Calculated properties

Q: What does DFT (PBEsol) give for monoclinic Y3Zr2N4 (#12)?
A: The square-wire resistivity ρ (w = 8 nm, T = 300 K) is 60.6 μΩ·cm.